DFT results

Zr3In (space group P63/mmc, no. 194) was studied in DFT-HSE06, where its lowest ω_opt(Γ) (< 0 if imaginary) equals 100.2 1/cm.